Within r²SCAN, against HSE06's band edges, Pt_Cu in Cu2ZnSiTeSe3 (Cm, No. 8) is found to have an EA − EV of 0.82 eV and a deepest defect energy level (above the VBM or below the CBM, whichever is closer) of 0.52 eV.